{"compound": "IrCu", "space_group": "P4/mmm", "method": "DFT (r2SCAN)", "conventional cell volume [Å³]": 26.06, "number of atoms in the cell": 2}
{"compound": "LaCu₄As₃", "space_group": "P4/mmm", "method": "DFT (r2SCAN)", "conventional cell volume [Å³]": 139.4, "number of atoms in the cell": 8, "volume per atom [Å³]": 17.42}
{"compound": "LiCuAl2Se4", "space_group": "I-42m", "method": "PET-MAD-S 1.6 (machine-learned potential)", "conventional cell volume [Å³]": 354.8, "number of formula units Z": 2, "volume per atom [Å³]": 22.17}
{"compound": "K₂PaF₇", "space_group": "C2/c", "method": "r2SCAN+rVV10", "conventional cell volume (Z = 4) [Å³]": 593.6, "volume per atom [Å³]": 14.84}
{"compound": "TiMoCN", "space_group": "P-3m1", "method": "optB88-vdW", "conventional cell volume (8 atoms) [Å³]": 82.04}
{"compound": "Pb₂ZrHfO₆", "space_group": "R3m", "method": "DFT-PBEsol", "conventional cell volume (hexagonal axes) [Å³]": 429.4, "number of atoms in the cell": 30, "volume per atom [Å³]": 14.31}
{"compound": "Ag₂CdGeS₂TeSe", "space_group": "P1", "method": "DFT (r2SCAN)", "conventional cell volume (8 atoms) [Å³]": 206.2}
{"compound": "BaFeON", "space_group": "Cmcm", "method": "r2SCAN+rVV10", "conventional cell volume [Å³]": 245.6, "number of atoms in the cell": 16, "volume per atom [Å³]": 15.35}